DFT (LDA) gives AgIn (C2/m) a unit cell volume (4 atoms) of 77.95 Å³.

DFT (r2SCAN) predicts that YGaN₂ (Pmc2₁) has a unit cell volume (8 atoms) of 115.4 Å³.

hybrid DFT (HSE06) predicts that ordered AlAs₀.₃₇₅P₀.₁₂₅Sb₀.₅ (C2) has a unit cell volume (32 atoms) of 817.1 Å³ and a volume per atom of 25.54 Å³.

hybrid DFT (HSE06) predicts that V₅ReRu₄ (P4/mmm) has a unit-cell volume of 132.1 Å³ and a number of atoms in the cell of 10.

rev-vdW-DF2 gives Nb₇Pt (P4/mmm) a cell volume V of 141.5 Å³, a number of atoms in the cell of 8 and a volume per atom of 17.68 Å³.

DFT-PBE predicts that HfNb5N6 (P-31m) has a cell volume V (Z = 1) of 133.6 Å³.

r²SCAN+rVV10 predicts that CoSbAs (P2₁/c) has a conventional cell volume of 208.6 Å³, a number of atoms in the cell of 12 and a volume per atom of 17.38 Å³.

DFT (r2SCAN) gives KInCl4 (I-4) (remark: doubtful) a unit cell volume of 390.1 Å³ and a number of atoms in the cell of 12.

DFT (r2SCAN) gives Co14Au (P42/mnm) a unit cell volume (30 atoms) of 345.0 Å³.

PET-MAD-S 1.6 (machine-learned potential) predicts that LaLuIr₄B₄N₂ (Cmmm) has a volume of the conventional unit cell of 299.5 Å³ and a number of formula units Z of 2.

optB88-vdW predicts that PbFBr (C2/m) has a cell volume V (Z = 4) of 333.4 Å³.

r²SCAN+rVV10 predicts that Sc₂TaMn₂ (Cmmm) (remark: doubtful) has a unit-cell volume of 179.2 Å³ and a number of formula units Z of 2.

DFT-PBE predicts that cubic zinc telluride has a conventional cell volume of 238.4 Å³, a number of formula units Z of 4 and a volume per atom of 29.81 Å³.

PET-OMat-S (machine-learned potential) gives RbMgAsBr3Cl3 (P1) a conventional cell volume (9 atoms) of 301.2 Å³.

rMS-RPBEl predicts that SrRhSn (P4/nmm) has a cell volume V of 157.7 Å³ and a number of atoms in the cell of 6.

MS2 predicts that hexagonal LaBr3 (P63/m) has a cell volume of 251.3 Å³ and a number of formula units Z of 2.

DFT-PBEsol gives trigonal barium disilicide (P3̄m1) a cell volume (3 atoms) of 73.27 Å³.

PBE+D3(BJ) predicts that InB₇N₄P₄ (Pmm2) has a unit-cell volume (16 atoms) of 204.2 Å³ and a volume per atom of 12.76 Å³.

DFT-PBEsol predicts that Ba₃InO (Pm3̄m) has a unit-cell volume of 158.9 Å³ and a number of formula units Z of 1.

DFT (r2SCAN) predicts that Eu₃SnO (Pm3̄m) has a volume of the conventional unit cell of 125.3 Å³, a number of atoms in the cell of 5 and a volume per atom of 25.07 Å³.

DFT (r2SCAN) predicts that BiPtSe (P3m1) has a unit cell volume (Z = 1) of 70.65 Å³.

SG4 predicts that 9R-zinc sulfide has a cell volume V (hexagonal axes) of 345.9 Å³, a number of atoms in the cell of 18 and a volume per atom of 19.22 Å³.

DFT (r2SCAN) gives Ti₂WC₂ (P4/mbm) a unit cell volume (10 atoms) of 105.6 Å³.

r²SCAN+rVV10 gives NbPdTe₂ (P2₁/c) a unit cell volume of 392.5 Å³ and a number of formula units Z of 4.

DFT (r2SCAN) predicts that CaCuC₂ (Amm2) has a unit cell volume of 104.6 Å³ and a number of formula units Z of 2.

hybrid DFT (HSE06) predicts that SrNiCuZn (R3m) has a conventional cell volume (hexagonal axes, 12 atoms) of 245.4 Å³ and a volume per atom of 20.45 Å³.

DFT-PBEsol gives CuPt₂NiAl₄ (Pmmm) a unit cell volume of 106.5 Å³ and a number of formula units Z of 1.

DFT (r2SCAN) gives Mn₃Pt₂ (P4/mmm) (remark: not the ground state; doubtful) a volume of the unit cell of 150.6 Å³, a number of formula units Z of 2 and a volume per atom of 15.06 Å³.

DFT-PBEsol gives ordered Al₀.₁₂₅Sc₀.₈₇₅N (R3̄m) a unit-cell volume (hexagonal axes, 48 atoms) of 519.9 Å³.

DFT-PBEsol gives alpha-zirconium monosilicide a volume of the unit cell of 138.2 Å³ and a number of formula units Z of 4.

DFT (LDA) gives MnS (manganese sulfide) (I4̄m2) a unit cell volume (Z = 2) of 72.27 Å³.

DFT-PBEsol gives Mn₂AlInN (P4/mmm) a unit-cell volume of 63.56 Å³, a number of atoms in the cell of 5 and a volume per atom of 12.71 Å³.